Calculated properties

We ran DFT (r2SCAN) on Y3Mg2Cu3 (space group P63/mcm) and found that its volume of the conventional unit cell (Z = 2) is 340.3 Å³.
When ordered W0.5Mo0.5Se2 (space group P-3m1) is calculated with PBE+D3(BJ), the volume of the conventional unit cell (12 atoms) is 237.2 Å³.
We ran DFT (r2SCAN) on ordered BaHf0.5Zr0.5O3 (space group Fm-3m) and found that its volume of the conventional unit cell (40 atoms) is 588.8 Å³.
We ran HISS on CaNbO3 (space group I4/mcm) and found that its volume of the conventional unit cell (Z = 4) is 243.4 Å³ and its volume per atom is 12.17 Å³.
When zinc-blende Si0.5Ge0.5 is calculated with GFN1-xTB (tight binding), the volume of the conventional unit cell (8 atoms) is 185.1 Å³.
When Hf2GeN2S2 (space group R-3m) is calculated with DFT (PBE), the volume of the conventional unit cell (hexagonal axes, Z = 3) is 334.5 Å³.
When LaYAl2O6 (space group Pmc21) is calculated with DFT (r2SCAN), the volume of the conventional unit cell is 211.8 Å³ and the number of atoms in the cell is 20.
When Ge2Sc2Te5 (space group P-3m1) is calculated with rev-vdW-DF2, the volume of the conventional unit cell is 256.7 Å³ and the number of atoms in the cell is 9.
We ran DFT (PBEsol) on lanthanum lutetium oxide (space group P63/mmc) and found that its volume of the conventional unit cell (Z = 2) is 158.3 Å³.
We ran rev-vdW-DF2 on PtPd2Ga (space group P4/mmm) and found that its volume of the conventional unit cell is 59.95 Å³ and its number of atoms in the cell is 4.
When In4GaP4Sb (space group R3m) is calculated with DFT (r2SCAN), the volume of the conventional unit cell (hexagonal axes) is 790.8 Å³, the number of formula units Z is 3 and the volume per atom is 26.36 Å³.
When CrO(PO4) (space group Cc) is calculated with r2SCAN+U, the volume of the conventional unit cell (28 atoms) is 323.4 Å³ and the volume per atom is 11.55 Å³.